Rh₂La₃ [R3̄c, no. 167] by r2SCAN → wavelength (dip in reflectance) 480 nm, reflectance (dip in reflectance) 46 %
YRuSn2 [Cmcm] by r2SCAN → wavelength (dip in reflectance) 570 nm, reflectance (dip in reflectance) 45 %
Zn₄Ca₃P₂ [P6̄2m, no. 189] by r2SCAN → wavelength (dip in reflectance) 520 nm, reflectance (dip in reflectance) 44 %
Zn₂NbTa [P4/mmm, no. 123] by r2SCAN → wavelength (dip in reflectance) 550 nm, reflectance (dip in reflectance) 46 %
Nb4InAlC2 [P-6m2] by r2SCAN → wavelength (dip in reflectance) 630 nm, reflectance (dip in reflectance) 43 %
Al₅Ta₄ [I4/mmm, no. 139] by r2SCAN → wavelength (dip in reflectance) 540 nm, reflectance (dip in reflectance) 46 %
Rh₂CrO₆ [P4₂/mnm, no. 136] by r2SCAN → wavelength (dip in reflectance) 670 nm, reflectance (dip in reflectance) 19 %
Ir₄Sc₃P₄ [Immm, no. 71] by r2SCAN → wavelength (dip in reflectance) 610 nm, reflectance (dip in reflectance) 41 %
AgIr₂Sc₄ [R3̄m, no. 166] by r2SCAN → wavelength (dip in reflectance) 440 nm, reflectance (dip in reflectance) 39 %
MgSr₂GeN [P4/mmm, no. 123] by r2SCAN → wavelength (dip in reflectance) 600 nm, reflectance (dip in reflectance) 30 %
Sr2Y2Ge2O [I4/mmm] by r2SCAN → wavelength (dip in reflectance) 570 nm, reflectance (dip in reflectance) 33 %
Ga₁₀NiPr₃ [Pmmm, no. 47] by r2SCAN → wavelength (dip in reflectance) 460 nm, reflectance (dip in reflectance) 52 %